DFT results

Task: estimate the r²SCAN+rVV10 result for trigonal Li3Mg6Sb3N2 in P-3m1, trigonal.
Answer: compression modulus 44 GPa

Task: estimate the HSE result for vanadium on the Si site in a-Si42.86N57.14 (mean over sites) (remark: this method missed its lab check in oxides; a learned potential made the glass; only 2 of 6 sites gave a value).
Answer: ε_vert(-2→-1) − E_VBM 2.45 eV and vertical (Franck–Condon) -2 → -1 transition level below the CBM 1.56 eV

Q: What does r²SCAN give for Lu6SeO12 in R-3?
A: The conduction-band density-of-states effective mass is 0.86 m0, the conduction band effective density of states Nc at room temperature is 2e+19 cm^-3, the energy offset of the second conduction band from the first is 3.06 eV, the mh is 3.5 m0, the valence band DOS mass is 9.5 m0 and the effective density of states in the valence band at room temperature is 7.3e+20 cm^-3.

Task: estimate the r²SCAN result for W2CoAg4Cu in P4/mmm.
Answer: enthalpy of formation 0.9 eV per atom